First-principles data

Task: estimate the r2SCAN meta-GGA result for KReBr6 (potassium rhenium bromide) (space group R-3) ((0001) in-plane biaxial strain of -2%).
Answer: electronic DOS in a window of about ±0.2 eV centered on the Fermi energy 0.519 states/eV per atom, spin polarization P close to the Fermi level 99.98 %, maximum spin magnetic moment on a single atom 1.792 μB, total energy per atom referenced to zero strain 2.489 meV atom⁻¹ and average of the two in-plane principal stresses (tension taken as positive) -0.544 GPa

Task: estimate the TM result for B2 PdAl (space group Pm-3m).
Answer: electronic DOS in a window of about ±0.2 eV centered on the Fermi energy 0.320 states/eV per atom and avg. Fermi velocity vF 10.29 10⁵ m/s

Q: What does r²SCAN+rVV10 with HSE06 band edges give for a Ce_Ti center in FeOCl-type TiNI (equilibrated with the crystal's decomposition phases) (remark: further charges may be stable)?
A: The formation energy in the +2 charge state with the Fermi level at the valence band maximum is 2.14 eV and the formation energy in the 0 charge state with the Fermi level at the valence band maximum is 2.17 eV.

Q: What does r²SCAN+rVV10 with HSE06 band edges give for a F_Te center in BiGeTe3 (space group P-31m)?
A: The E(+1/−1) - E_VBM is 0.27 eV and the E_CBM - E(+1/−1) is 0.48 eV.

Task: estimate the r2SCAN meta-GGA result for In6ReO12 (indium rhenium oxide) (space group R-3).
Answer: mean onsite force constant of the indium atoms 249 N/m, mean onsite force constant of the rhenium atoms 583 N/m and mean onsite force constant of the oxygen atoms 195 N/m

Q: What does r²SCAN with HSE06 band edges give for a Va_Cu center in Cu6TaNbSe8 (copper tantalum niobium selenide) (space group F-43m) (in the growth regime where the defect forms most readily)?
A: The formation energy in the -1 charge state with the Fermi level at the valence band maximum is 1.26 eV.

Task: estimate the r2SCAN meta-GGA result for Ca3CdN (calcium cadmium nitride) (space group Pm-3m).
Answer: net magnetization 0.00 Bohr magnetons per atom

Q: What does r2SCAN meta-GGA give for CsCrS2 (space group Immm) (spins alternating (001) planes)?
A: The net magnetization is 0.00 Bohr magnetons per atom.

Task: estimate the r2SCAN meta-GGA result for FeTeSe (space group Pmn21).
Answer: bulk resistivity times mean free path along the axis where the product is largest 58.0 ×10⁻¹⁶ Ω m²

Task: estimate the r²SCAN+rVV10 result for C7H5KOS (space group C2/c) (remark: without LO-TO splitting).
Answer: highest Γ-point phonon frequency 3189 cm^-1

Task: estimate the HSEsol result for MgPd2Ag3 (space group P6/mmm) (remark: without LO-TO splitting).
Answer: highest Γ-point phonon frequency 289 cm^-1

Q: What does r2SCAN meta-GGA give for Ti6RuRh5 (space group Immm)?
A: The interband contribution to ε2 at 0.5 eV is 126, the interband contribution to ε2 at 0.75 eV is 49, the interband contribution to ε2 at 1 eV is 26, the interband contribution to ε2 at 1.25 eV is 21, the interband contribution to ε2 at 1.5 eV is 19 and the interband contribution to ε2 at 2 eV is 15.